1. Ga<sub>6</sub>TeSe<sub>2</sub>S<sub>3</sub> [#156]: BEEF-vdW cell volume V (Z = 1) 317.1 Å³, volume per atom 26.42 Å³
2. Y<sub>4</sub>Sr<sub>3</sub>O<sub>9</sub> [#146]: r2SCAN+rVV10 unit cell volume (hexagonal axes) 768.0 Å³, number of formula units Z 3